DFT results

Boltzmann equation in r2SCAN+U predicts that Cu3O2(BO3) (P21/c) (remark: without scattering by spins) has a ratio of the lattice thermal conductivity in r2SCAN+U at 300 K in the best direction to that in the worst of 1.6, a lattice thermal conductivity in r2SCAN+U at 300 K in the worst direction of 3.71 W/(m K) and a mean lattice thermal conductivity at 300 K by the Boltzmann equation in r2SCAN+U of 4.90 W/(m K).